1. ordered Mg0.5Zn0.5O (space group I41/amd): rigid-ion Morse (force field) volume of the unit cell 148.6 Å³, number of atoms in the cell 16, volume per atom 9.289 Å³
2. CSi3 (space group P3m1): CHGNet 0.3.0 (machine-learned potential) volume of the unit cell 56.41 Å³, number of atoms in the cell 4
3. ordered In0.875Al0.125P (space group F-43m): PET-MAD-S 1.6+D3(BJ) (machine-learned potential) volume of the unit cell 1578 Å³, number of atoms in the cell 64, volume per atom 24.66 Å³
4. intermetallic TiCrIr6 (space group P4/mmm): r2SCAN meta-GGA (remark: doubtful) volume of the unit cell 112.3 Å³, number of formula units Z 1
5. strontium iridium tin arsenide (SrIr2SnAs) (space group P4/nmm): r2SCAN meta-GGA volume of the unit cell 200.6 Å³, number of atoms in the cell 10
6. Y2Ag2Ga3 (space group Cmcm): r2SCAN meta-GGA volume of the unit cell (28 atoms) 573.7 Å³
7. zinc phosphide (Zn7P) (space group Fm-3m): r2SCAN meta-GGA volume of the unit cell 465.3 Å³, number of atoms in the cell 32
8. intermetallic IrPt (space group Pm-3m): DFT (PBEsol) volume of the unit cell (Z = 1) 29.71 Å³, volume per atom 14.86 Å³
9. NpTe (space group Pm-3m): r2SCAN+rVV10 volume of the unit cell 56.02 Å³, number of formula units Z 1
10. Cs3GaSe3 (space group P21/c): r2SCAN+rVV10 volume of the unit cell (Z = 4) 1035 Å³
11. intermetallic Zr2PtNi (space group P21/m): DFT (PBEsol) volume of the unit cell (Z = 2) 140.0 Å³
12. intermetallic Rb3Ag11Cd10 (space group P-6): r2SCAN+rVV10 volume of the unit cell 662.4 Å³, number of formula units Z 1
13. Pd5Se8 (space group F-43m): r2SCAN meta-GGA volume of the unit cell (Z = 4) 1154 Å³, volume per atom 22.20 Å³
14. strontium calcium chromium oxide (Sr8Ca7CrO16) (space group Cm): r2SCAN0 volume of the unit cell 963.8 Å³, number of formula units Z 2
15. Mg4NPCl2 (space group I-4m2): DFT (PBEsol) volume of the unit cell 271.5 Å³, number of atoms in the cell 16
16. AuScF4 (space group Cmmm): r2SCAN+D3(BJ)-ATM volume of the unit cell (12 atoms) 194.5 Å³, volume per atom 16.21 Å³